When MgFeC2 (Amm2) (gap: HSE06, wavelength: 193, period: 100, width: 30, height: 150) is calculated with PBEsol, with independent particles, the refractive index n of the film at 193 nm is 1.71 and the Im(ñ) of the film at 193 nm is 1.27.